Formula	Space group	Case	Method	Median mean free path of heat-carrying phonons [nm]	κ-weighted median phonon speed [km s⁻¹]	Median heat-carrier lifetime [ps]
In3MnMg2S8	C2/m	for T = 300 K	r2SCAN	86	2.9	24
Co2SeO3F2	Pnma	for T = 600 K	r2SCAN+U	14	2.8	4.5
NaAg3HfSe4	P-43m	at 300 K	r2SCAN+rVV10	7.2	1.1	6.6
cubic pyrochlore Y2Ge2O7	-	for T = 300 K	r2SCAN	60	4.3	15
NbFeTe3	P2_1/m	for T = 600 K	r2SCAN+rVV10	18	1.6	10
SnMgN2	I-42d	for T = 300 K	r2SCAN	270	3.9	65
Mg5Se4S	Immm	for T = 300 K	r2SCAN	140	3.3	28
NdTlS2	R-3m	for T = 300 K	r2SCAN+rVV10	10	2.0	5.2
Sr6TeSe5	C2/m	for T = 600 K	r2SCAN+rVV10	17	2.1	7.8
CdCo2F6	P-31m	at 300 K	r2SCAN+U	24	2.3	8.6
YNaO2	C2/c	for T = 600 K	r2SCAN	16	3.6	4.3
BaLaCuO5B	P4bm	for T = 300 K	r2SCAN	14	2.6	5.9